SiO₂ (C2/m) was studied in r2SCAN, where its ρ_calc equals 1.79 g/cc, its energy above the convex hull of competing phases equals 20 meV/atom and its cohesive energy equals 6.45 eV atom⁻¹. Measurements on SiO2 (hexagonal) find a density of 2650 kg/m³ (298 K). Measurements on SiO2 (phase not stated) find a cohesive energy of 445.8 kcal/mol, or 6.444 eV per atom.
Within r²SCAN, of the electrons alone, at long wavelengths, Li₂SiO₃ (Cmc2₁) is found to have a birefringence of 0.023 and an optical index n of 1.603. Experiment gives it a refractive index of 1.584 (at 589 nm, least principal value).
Within PBEsol, Nb₂VCN₂ (P6̄m2) is found to have a frequency of the lowest Γ-point optical mode (negative values denote imaginary frequencies) of 164.2 cm-1, an ab-plane electron-phonon resistivity at 300 K of 11.79 μΩ-cm, a c-axis electron-phonon resistivity at 300 K of 72.69 μΩ-cm, an EPC constant λ of 0.223 and an electronic mean free path ℓ at 300 K of 9.296 nm.
Within PBEsol, CeNi₂B₂N (I4/mmm) is found to have a log10(T_K in K) of 3.7, an empty-shell (4f⁰) fraction of cerium in the Kondo model of 41 % and an average 4f hybridisation strength Δ in the 3 eV window just below E_F of 188 meV.
Within mBJ, zinc-blende BeTe is found to have a calculated band gap E_g of 2.64 eV. Experiment gives it a band gap of 2.8 eV (zinc blende, 300 K, indirect, optical reflection).
Within r2SCAN, VMo2C2 (Cm) is found to have an E_form of -0.28 eV atom⁻¹.
Within VASP (PBEsol with hybrid band edges), the 4H polytype of SiC containing 10^20.5 Al dopant atoms/cm³ after growth at 1725 °C in a 10^−1 bar hydrogen ambient with anion share 1 (remark: hydrogen from H2 or its compound with the anion, whichever gives it the lower chemical potential) is found to have a log10 of the hole concentration in cm⁻³ of 17.77, an acceptor level above the valence band maximum of 0.354 eV and a supersaturation expressed as a chemical potential difference of 0.512 eV.
MoReB (Fmmm) was studied in r2SCAN, where its V/N equals 11.8 Å³ per atom.
BaZnO₂ (P3₁21) was studied in HSE06, where its calculated band gap E_g equals 3.98 eV.
Within r²SCAN+rVV10, TlAuTe (Cmcm) is found to have a net magnetic moment μ of 0.00 μB/atom.
wurtzite AlP (P63mc) was studied in PBEsol, where its E_form equals -0.58 eV atom⁻¹. Experiment gives AlP (F-43m) a formation enthalpy of -166.5 kJ/mol (single crystal, 298 K).
Mg₂FeMoO₆ (R3) was studied in r²SCAN+U, where its net magnetic moment μ equals 0.40 μB/atom.
Within PBE, TaZnB₄ (Pmmm) is found to have a frequency of the lowest Γ-point optical mode (negative values denote imaginary frequencies) of 38.99 cm-1.
La₂CoFeO₆ (C2/m) was studied in r²SCAN+U, where its V/N equals 11.9 Å³ per atom.
Within r2SCAN, TlIF6 (R-3m) is found to have a V/N of 17.7 Å³ per atom.
Within PBEsol, Mg2Si (Fm-3m) (+1.5% uniaxial strain along [001]) is found to have a polycrystalline shear modulus in the Voigt-Reuss-Hill approximation of 43.52 GPa, a Young's modulus (Voigt–Reuss–Hill average) of 102.8 GPa, an E_strained − E_unstrained of 1.375 meV/atom, a tension-positive uniaxial stress of 1.630 GPa, a Poisson's ratio (Voigt–Reuss–Hill average) of 0.182 and a longitudinal sound velocity v_l (polycrystalline) of 7.484 km s⁻¹. As measured, unstrained Mg2Si (Fm-3m) has a shear modulus of 47.6 GPa (Voigt average from measured stiffnesses) and a Poisson's ratio of 0.18. As measured, unstrained Mg2Si (antifluorite, Fm-3m) has a Young's modulus of 120 GPa.
half-Heusler NaZnAs was studied in PET-OMat-S (machine-learned potential), where its E_form equals -0.29 eV atom⁻¹.
PdSiSe (Pca2₁) was studied in r2SCAN, where its V/N equals 17.9 Å³ per atom.
Within PBEsol, RuIrAgCu (P3m1) is found to have a bulk modulus B of 219 GPa.
Rb₃Au₄ (R3̄m) was studied in r²SCAN+rVV10, from the optical spectrum, where its intraband plasma energy ħω_p equals 3.62 eV.
Within r²SCAN+D4, grumiplucite (Bi₂HgS₄) is found to have a ρ_calc of 6.93 g/cc and an energy above the convex hull of competing phases of -13 meV/atom. In experiments on Bi2HgS4 (C2/m), the density is 7 g/cm³ (grumiplucite, calculated from X-ray cell).
Within r2SCAN, La3C14 (C2/m) is found to have a ρ_calc of 4.72 g/cc, a cohesive energy of 7.15 eV atom⁻¹ and a total density of states (TDOS) at E_F of 0.24 per eV per atom.
Within PBEsol, ordered Cs₁.₅Rb₀.₅PdC₂ (Cm) is found to have a bulk modulus B of 33 GPa.
Within PBEsol+DMFT at 600 K with no U on the anions, tetragonal spinel MnV₂O₄ (I4₁/a) (double counting: following, kelvin: 600) is found to have a magnetic-ion character at the poorer band edge in DMFT, set to 0 if gapless or if a wide band determines the gap of 0.0 %.